Computed values

| formula | space group | method | Néel temperature excluding 4f moments [K] | magnetic ordering temperature in the mean-field approximation with 4f moments omitted [K] | paramagnetic Curie temperature θ_p with 4f moments omitted [K] | bandwidth of spin-wave excitations [meV] | maximum spin-wave velocity [km/s] | velocity of the slowest spin waves [km/s] |
|---|---|---|---|---|---|---|---|---|
| Cu2Er2O5 | No. 33 | r2SCAN+U | 23 | 60 | 56 | 59 | 2.3 | 0.76 |